Simulation summary

At the DFT-HSE06 level, substitutional N on the Se site in Al₂Se₃ (aluminium selenide) (Cc, No. 9) (site at 0.36 0.41 0.12, multiplicity 4, Wyckoff letter a) (remark: further charges may be stable) shows a transition level above valence band (0/-1) of 0.38 eV and a transition level below conduction band (0/-1) of 2.52 eV.
At the DFT-r2SCAN level, BaAg₂TiO₄ (I222, No. 23) shows a distance to the next valence band of 1.23 eV.